{"compound": "Pb2AlTaO6", "space_group": "Fm-3m", "method": "HSE06", "formation energy from the elements [eV per atom]": -2.3}